YZn2Ga in Cmcm was studied in PET-OMAD-S (machine-learned potential), where its unit cell volume (Z = 4) equals 282.7 Å³. NbNiRuRh in Pmmm was studied in r²SCAN, where its cell volume (Z = 1) equals 54.84 Å³ and its volume per atom equals 13.71 Å³. Within PET-OMAD-S (machine-learned potential), hexagonal AuC2SnW4 in P-6m2, hexagonal is found to have a volume of the conventional unit cell (Z = 1) of 113.5 Å³. rhombohedral GeSc2Se in R-3m, rhombohedral was studied in HISS, where its unit cell volume (hexagonal axes, 12 atoms) equals 250.6 Å³ and its volume per atom equals 20.88 Å³. Within GGA-PBE, orthorhombic O10Ta3V in Amm2, orthorhombic is found to have a cell volume V (28 atoms) of 460.5 Å³. Within HSE, tetragonal AlIrRhTi in I-4m2, tetragonal is found to have a cell volume (Z = 2) of 111.9 Å³. Within r²SCAN, orthorhombic Ba2O5Tl2 in Ima2, orthorhombic is found to have a unit cell volume (Z = 4) of 656.5 Å³. Within r²SCAN, delta-CW is found to have a cell volume V of 20.84 Å³ and a number of atoms in the cell of 2. Within MACE-MPA-0 (machine-learned potential), trigonal AsBiCd2Te6 in P31m, trigonal is found to have a unit cell volume of 328.1 Å³ and a number of atoms in the cell of 10. Within PET-MAD-S 1.6 (machine-learned potential), orthorhombic Ag2AsSe3 in Imm2, orthorhombic is found to have a unit cell volume of 309.2 Å³ and a number of atoms in the cell of 12. monoclinic Al7Ga4Sr3 in C2/m, monoclinic was studied in r²SCAN, where its unit cell volume (28 atoms) equals 590.2 Å³. hexagonal Li2O2 was studied in r²SCAN, where its unit cell volume equals 63.68 Å³ and its number of atoms in the cell equals 8. orthorhombic CGe3Pb in Imm2, orthorhombic was studied in GGA-PBEsol, where its conventional cell volume equals 385.5 Å³ and its number of formula units Z equals 4. Within r²SCAN, hexagonal AuInZr in P6_3mc, hexagonal is found to have a unit cell volume of 126.7 Å³ and a number of atoms in the cell of 6. orthorhombic InSiSr2 in Amm2, orthorhombic was studied in PET-OMAD-S (machine-learned potential), where its unit-cell volume (Z = 2) equals 246.6 Å³. monoclinic B2Fe3Ni3 in P2_1, monoclinic was studied in GGA-PBE, where its volume of the conventional unit cell equals 154.1 Å³ and its number of formula units Z equals 2.